DFT results

formula	space group	functional	result
MnAgGa2Te4	I-42m, No. 121	r²SCAN	unit cell volume (16 atoms) 502.7 Å³; volume per atom 31.42 Å³
Ag3As	Pmmn	PBEsol	conventional cell volume (Z = 2) 136.6 Å³; volume per atom 17.08 Å³
YHf2Ni9	R-3m, No. 166	r²SCAN	cell volume (hexagonal axes, 36 atoms) 476.3 Å³
LaPd	Cmcm, No. 63	r²SCAN	unit-cell volume (Z = 4) 205.0 Å³; volume per atom 25.63 Å³
silicon disulfide	P4_2/nmc, No. 137	PBEsol	unit cell volume 127.7 Å³; number of formula units Z 2; volume per atom 21.29 Å³
Ba14Ag14Sb13P	P-6	HSEsol	cell volume V (42 atoms) 1271 Å³
Zr2ZnIn	Fmmm, No. 69	PBEsol	unit cell volume (16 atoms) 313.4 Å³; volume per atom 19.58 Å³
InGa3Te2SeS	Cm, No. 8	MACE-MPA-0+D3(BJ) (machine-learned potential)	cell volume 446.0 Å³; number of atoms in the cell 16
KN3H	P1	HSE06	unit-cell volume 704.8 Å³; number of formula units Z 8
Cd4Mg3ZnTe8	I-4m2, No. 119	PBEsol	cell volume V 1058 Å³; number of atoms in the cell 32
InBiO2	P4mm, No. 99	PBE	unit cell volume 77.12 Å³; number of formula units Z 1; volume per atom 19.28 Å³
Sr2MnSnO6	I4/m, No. 87	SOGGA	unit cell volume (Z = 2) 239.2 Å³